Simulation summary

HSE run on Ba2SnGe (C2) finished: unit cell volume = 292.3 Å³, number of formula units Z = 2
HSE run on RbBa2TaO5 (Immm) finished: unit cell volume = 319.2 Å³, number of formula units Z = 2
r²SCAN+rVV10 run on CsV2NSe2 (P4/mmm) finished: unit cell volume = 123.7 Å³, number of atoms in the cell = 6
vdW-DF-cx run on yttrium scandium indium telluride (YSc₂In₃Te₆) (C2/m) finished: unit cell volume = 742.4 Å³, number of atoms in the cell = 24, volume per atom = 30.94 Å³